Computed values

Ra₂ZrTiO₆ [Amm2], temperature: 1000 by self-consistent phonons (a learned potential corrected by PBEsol, on DFT's structure as the potential relaxed it when warm) → vibrational entropy at 1000 K by SCPH in a potential corrected to PBEsol 519 J/(mol K), dynamical stabilization temperature (SCPH, PBEsol-corrected potential) 0.0 K